Computed values

## MoPt2W (P4/mmm)
PET-OMAD-S (machine-learned potential) results
S_298.15: 146.32 J/(mol K)

## ThNiAl4Si2 (P4/mmm)
r²SCAN results
energy above the hull (EAH): 1 meV per atom
cohesive energy of the solid: 4.73 eV per atom
density of states at the Fermi energy: 0.44 per eV per atom
bare Sommerfeld coefficient: 8.32 mJ/(mol K²)
crystal density: 5.51 g/cm3
formation energy with SOC: -0.439 eV per atom

## Pd4Sr3Zn4 (I-43m)
r²SCAN results
energy above the hull (EAH): 49 meV per atom
cohesive energy of the solid: 3.06 eV per atom
density of states at the Fermi energy: 0.60 per eV per atom
bare Sommerfeld coefficient: 15.5 mJ/(mol K²)
crystal density: 6.52 g/cm3

## AgCd2InSe4 (I-42m)
r2SCAN+rVV10 results
isochoric molar heat capacity at 50 K: 90.4 J/(mol K)
isochoric molar heat capacity at 100 K: 148.8 J/(mol K)
isochoric molar heat capacity at 200 K: 184.0 J/(mol K)
isochoric molar heat capacity at 298 K: 192.0 J/(mol K)
isochoric molar heat capacity at 600 K: 197.6 J/(mol K)
isochoric molar heat capacity at 1000 K: 199.2 J/(mol K)